First-principles data

Calculations on TiTaWGa [F-43m] (on the lattice of TiTaWAl) with rSCAN (remark: doubtful) yield a mean Fermi velocity of 1.840 10⁵ m/s.
With r2SCAN+rVV10, we obtain for C14H14N8S4 [P21/c] a mean Bader charge (C) of 0.32 e, a mean Bader charge (H) of 0.26 e, a mean Bader charge (N) of -1.08 e and a mean Bader charge (S) of 0.12 e.
Calculations on Mg3Pt12Cu [P4/mmm] with r2SCAN yield a states at the Fermi level per eV per atom of its element (Pt 5d) of 0.86 and a states at the Fermi level per eV per atom of its element (Cu 3d) of 0.27.
Calculations on TiRh2Au [P4/mmm] with r2SCAN yield a reflectance (450 nm) of 68 %, a reflectance (550 nm) of 66 %, a reflectance (633 nm) of 65 % and a reflectance (650 nm) of 65 %.
With r2SCAN, we obtain for K2PbBe2F8 [R-3m] a mean electron effective mass of 1.40 electron masses.
With MACE-MPA-0 (machine-learned potential), we obtain for NbV4Rh5 [P4/mmm] (-1.2% uniaxial strain along [100]) an energy relative to the unstrained cell of 2.015 meV/atom and a uniaxial stress, positive in tension of -3.861 GPa.
With r2SCAN+rVV10, we obtain for CsRb2AuO2 [Pnma] a quadrupole coupling size (Rb) of 28.6 MHz and a highest NQR line (Rb) of 15.3 MHz.
With r2SCAN+U, we obtain for LuBi3O6 [Cm] (no spin) a volume of 16 Å³ per atom.